Simulation summary

| crystal | symmetry | method | cell volume V (Z = 2) [Å³] | volume per atom [Å³] |
|---|---|---|---|---|
| orthorhombic YFeC2 (yttrium iron carbide) | Amm2, orthorhombic | r2SCAN | 99.60 | 12.45 |